Simulation summary

- MgGeP2 [Pna21]: r²SCAN cell volume (16 atoms) 354.2 Å³
- Pb3Cd2S2Se3 [R3m, No. 160]: PET-OMat-S (machine-learned potential) cell volume (hexagonal axes, Z = 3) 786.2 Å³, volume per atom 26.21 Å³
- KAg3Br6 [Cmmm]: r2SCAN+rVV10 cell volume (20 atoms) 583.4 Å³, volume per atom 29.17 Å³
- Ti [Fm-3m, No. 225]: r²SCAN cell volume 69.42 Å³, number of atoms in the cell 4, volume per atom 17.35 Å³
- CoNiGeSi [Pmm2, No. 25]: PET-OMat-S (machine-learned potential) (remark: doubtful: it relaxed to a cell whose proportions differ from the given one's by over 8%) cell volume (4 atoms) 49.04 Å³
- Nd2TeS2 [P-3m1]: r2SCAN+rVV10 cell volume (Z = 1) 143.8 Å³
- Ni6Cu3InGa2 [P-3m1]: r²SCAN cell volume 286.6 Å³, number of atoms in the cell 24
- SrGaSiH [P3m1]: DFT-LDA cell volume (4 atoms) 69.63 Å³
- Mo4Co3 [P6/mmm, No. 191]: r²SCAN cell volume 94.15 Å³, number of formula units Z 1
- Ta2Si [I4/mcm]: PET-MAD-S 1.6 (machine-learned potential) cell volume (Z = 4) 191.6 Å³
- Y2SeS2 [P-3m1, No. 164]: r²SCAN cell volume 123.0 Å³, number of atoms in the cell 5
- Ti5Ir [P4/mmm, No. 123]: PET-OMAD-S (machine-learned potential) cell volume (Z = 1) 94.93 Å³
- AuSbTe [C2/m, No. 12]: HSEsol+SOC cell volume (12 atoms) 317.8 Å³
- LaRuIrP2 [I-4m2]: SCAN+rVV10 cell volume 175.9 Å³, number of atoms in the cell 10
- RuGa2Al6 [P-62m, No. 189]: r²SCAN cell volume (Z = 1) 142.2 Å³
- SrHfBi2 [R-3m, No. 166]: r2SCAN+rVV10 cell volume (hexagonal axes, 12 atoms) 376.9 Å³
- hexagonal diamond Si: rSCAN cell volume (4 atoms) 80.52 Å³
- TaMoC2 [P-3m1, No. 164]: PET-OMAD-S (machine-learned potential) cell volume (Z = 1) 43.14 Å³
- Sc2MnNiAu8 [I4/mmm]: r2SCAN+rVV10 cell volume 408.7 Å³, number of atoms in the cell 24
- TaTiW4 [C2/m, No. 12]: PET-MAD-S 1.6 (machine-learned potential) cell volume (Z = 2) 195.8 Å³
- YPt5 [P6/mmm, No. 191]: AM05 cell volume (6 atoms) 105.7 Å³
- Rb2PbSi2O7 [C2/c, No. 15]: r²SCAN cell volume 693.1 Å³, number of formula units Z 4, volume per atom 14.44 Å³
- In3AlSb4 [R3m, No. 160]: GGA-PBEsol cell volume (hexagonal axes) 798.3 Å³, number of formula units Z 3
- Na5H3F2 [C2/m]: rev-vdW-DF2 cell volume (Z = 2) 261.1 Å³
- MnP-type RhGe: GGA-PBE cell volume 124.3 Å³, number of formula units Z 4
- wurtzite AlAs: r²SCAN cell volume 91.48 Å³, number of formula units Z 2, volume per atom 22.87 Å³
- BaSrCaFeO6 [F-43m, No. 216]: r2SCAN+U cell volume (40 atoms) 541.2 Å³
- Fe5In [P-3m1]: optB88-vdW cell volume 77.89 Å³, number of atoms in the cell 6
- Ba(N3)2 [P21/m, No. 11]: r2SCAN0 cell volume (Z = 2) 225.4 Å³
- NaCaAs [P-62m, No. 189]: r²SCAN cell volume (9 atoms) 218.1 Å³
- KNaPd4O6 [R3m, No. 160]: GGA-PBE cell volume (hexagonal axes) 591.4 Å³, number of formula units Z 3
- MnSe [P-6m2, No. 187]: GGA-PBE cell volume 38.62 Å³, number of atoms in the cell 2